First-principles data

Calculations on HfTi₂PdNi₃P₄ (space group Pm, #6) with r²SCAN yield a density of states within about 0.4 eV of the Fermi level of 0.338 states/eV per atom.